First-principles data

At the DFT-r2SCAN level, samaria (Ia-3, #206) shows a stiffness matrix element C$_{11}$ of 204 GPa, a stiffness matrix element C$_{12}$ of 110 GPa and a stiffness matrix element C$_{44}$ of 66.1 GPa.

According to HSE06 with spin–orbit coupling, Th2Re2Si2C (C2/m) has an undoped electrical conductivity over relaxation time along the third principal axis at 300 K of 31 ×10¹⁸ per Ω m s, an undoped electrical conductivity over relaxation time along the third principal axis at 600 K of 33 ×10¹⁸ per Ω m s and an undoped electrical conductivity over relaxation time along the third principal axis at 900 K of 36 ×10¹⁸ per Ω m s.

According to r2SCAN with spin–orbit coupling, ordered MnSb$_{0.5}$As$_{0.5}$ (P-6m2, #187) has a magnetic anisotropy constant K of -0.54 MJ/m³, a magnetocrystalline energy of -0.13 meV per magnetic atom and a spin part of the magnetisation of 1.11 T.

At the HSE06 with spin-orbit coupling level, PbAl$_9$P$_9$Te$_2$S$_{36}$ (P1, #1) shows a HSE06 linear spin-splitting constant α$_{CBM}$ of 1.41 eV Å, an overall weight of one spin axis in the CB-edge spin texture with the HSE06 hybrid functional of 63 %, an offset of the smallest direct gap above the band gap from the HSE06 hybrid functional with spin-orbit interaction of 0.23 eV, a HSE06-calculated overall uniaxial share of spin polarisation at the valence band edge of 99 %, a valley splitting energy at the top of the valence band with the HSE06 hybrid functional of 0.000 meV and a Rashba character of the spin texture around the conduction band minimum in HSE06 of 1 %.

At the DFT-HSE06 level, Ce(SH)$_2$Br (P2$_1$/m, #11) shows a theoretical lowest direct bandgap of 3.57 eV.

According to r2SCAN with spin–orbit coupling, VNiRhGa (I-4m2) has a spin part of the magnetisation of 0.23 T.

At the HSE06+BSE level, Ba$_3$Hf$_2$ZrO$_9$ (Cmmm, #65) shows an index of refraction n at a wavelength of 589 nm accounting for electron-hole attraction of 2.190.

At the DFT-HSE06 level, BaCu2O2 (I41/amd) shows a theoretical band gap of 2.6 eV.

According to r2SCAN+rVV10, Cd$_3$In$_2$S$_6$ (R3, #146) has a modulus of rigidity of 15 GPa and a tensile modulus of 39 GPa.

At the DFT-PBEsol level, Na3TaO4 (C2/m) shows an arithmetic mean of the Voigt and Reuss shear moduli of 54.87 GPa, a Hill Young's modulus E$_H$ of 134.8 GPa, a highest phonon frequency at q = 0 for the cell used in the calculation of 705.9 cm^-1, a ν (Hill average) of 0.229, a longitudinal wave velocity of the polycrystalline aggregate of 5.320 km/s and an aggregate shear-wave velocity V$_S$ of 3.154 km/s.

According to r2SCAN+rVV10, RbTlHfBr$_6$ (P-31c, #163) has a Br 4p electron count per atom (filled states) of 5.4 and a VBM-referenced center of mass of the occupied Br 4p partial DOS of -1.47 eV.

According to r2SCAN+U, CrVO4 (P21) has an average Bader volume per Cr atom of 7.7 Å^3, an average Bader volume per V atom of 6.3 Å^3 and an average Bader volume per O atom of 11.5 Å^3.